First-principles data

Calculations on tetragonal Rh₂SrGe₂ (I4/mmm) with r2SCAN yield a bulk elastic modulus of 90 GPa.